Compound  Space group  Method  Ruthenium electric field gradient (Vzz) [×10²¹ V/m²]  Asymmetry parameter of the electric field gradient at Ru  Absolute value of the nuclear quadrupole coupling constant of ruthenium [MHz]  Highest pure quadrupole resonance frequency of ruthenium [MHz]  Tungsten electric field gradient (Vzz) [×10²¹ V/m²]  Asymmetry parameter of the electric field gradient at W
Ru2WAl  P4/mmm  r2SCAN meta-GGA  2.95  0.00  32.9  9.86  11.6  0.00